Simulation summary

## Tl2CeNdS4 in P2/m
r2SCAN+rVV10 results
net magnetic moment excluding Nd 4f moments: 0.00 μB per formula unit